When Cr2S4V [Cm] is calculated with r2SCAN, the nearest-neighbour bond length d(Cr–S) is 2.34 Å and the nearest-neighbour bond length d(V–S) is 2.38 Å.
When RbNaOsCl6 [C2] is calculated with r2SCAN+rVV10, the me* at 3° from a is 14 m_0.
We ran G0W0 from HSE06 on Ba4Ga5LiSe12 [P-42_1c] (lattice parameters and atomic positions from r2SCAN+rVV10) and found that its calculated minimum direct band gap is 3.63 eV.
When a V3Sb(100)/HfN(100) junction is calculated with r2SCAN+rVV10, the ideal work of separation is 3.00 J m⁻², the shortest nearest-neighbour distance across the interface is 2.03 Å and the work function difference (film minus the substrate) is 1.33 eV.
When the (0001) surface of In2CrTe4 [P-3m1] is calculated with r2SCAN+rVV10, the surface energy γ is 0.13 J m⁻².
We ran r2SCAN+rVV10 with HSE06 band edges on Se on Br's site in InBr3 [R-3] (in the growth that favours it most) and found that its E_form at the VBM (q = +3) is -1.06 eV, its E_form at the VBM (q = +2) is -0.17 eV, its E_form at the VBM (q = +1) is 0.16 eV, its E_form at the VBM (q = 0) is 1.37 eV and its E_form at the VBM (q = -1) is 3.43 eV.
We ran r2SCAN on Cu(IO3)2 [P21] and found that its stiffness coefficient c46 is 1.0 GPa.
When Ce2Cl12Cs5 [C2/m] is calculated with r2SCAN+U, the average volume of cesium atoms by Bader partitioning is 38.4 Å^3, the average volume of cerium atoms by Bader partitioning is 18.3 Å^3 and the average volume of chlorine atoms by Bader partitioning is 32.6 Å^3.
When N2PSnTi4 [P-6m2] is calculated with r2SCAN, the stiffness coefficient c11 is 280 GPa, the stiffness coefficient c12 is 112 GPa, the stiffness coefficient c13 is 117 GPa, the stiffness coefficient c33 is 325 GPa and the stiffness coefficient c44 is 123 GPa.
We ran r2SCAN on Cu3In3Pt2Sn2Ti5 [Cm] and found that its E_form is -0.44 eV per atom.
We ran r2SCAN+D3(BJ) on AsClS [P3m1] and found that its bulk modulus B0 is 32 GPa.
We ran r2SCAN+rVV10 on the Cd(0001)/1L-α-In2Se3 (octahedral In down) junction and found that its unrelaxed work of separation W_sep is 0.558 J m⁻², its equilibrium interlayer distance deq is 3.07 Å, its WF of the contact is 3.93 eV and its vacuum level shift on adding the 2D layer is -0.157 eV.
When AsMg2N3 [Cmc2_1] (strained +2.25% in shear between [100] and [001]) is calculated with HLE17, the strong-absorption onset (α = 10 μm⁻¹) is 4.376 eV, the reflectivity at 589 nm is 13.18 %, the real refractive index (589 nm) is 2.140, the imaginary refractive index (589 nm) is 0.000, the real refractive index (193 nm) is 2.631 and the imaginary refractive index (193 nm) is 0.695.
When In3PtSr [Pnma] is calculated with r2SCAN, the bare plasma frequency ωpl is 3.24 eV, the r.m.s. Fermi speed is 5.84 ×10⁵ m/s, the ρλ is 28.9 ×10⁻¹⁶ Ω m², the ħω_p,min is 2.23 eV, the maximum plasma frequency is 4.39 eV and the electrical resistivity times electron mean free path (ρ·λ) for transport along the best axis is 16.4 ×10⁻¹⁶ Ω m².
We ran PBEsol+DMFT on the IrPdTe3(110) surface [Cmc2_1] (8.0 Å thick layer) and found that its largest screened d-shell local moment in the paramagnetic phase is 0.040 μB, its maximum short-time (τ = 0) d-shell moment is 0.723 μB and its m*/m_band is 1.019.
We ran PET-MAD-S 1.6 (machine-learned potential) on B4CoFe2La2Pt [C222] (ε_[001] = -1.5%, uniaxial) and found that its V/N is 14.0 Å^3/atom.